compound  theory  remark  Φ_m of the separated electrode [eV]  unrelaxed interfacial separation energy per unit area [J/m^2]
crystalline Ti3NbN4/hafnium silicate  DFT (r2SCAN)  a learned potential made the glass  2.827  1.197
SbTi on amorphous Al2O3  DFT (r2SCAN)  a learned potential made the glass  4.083  0.682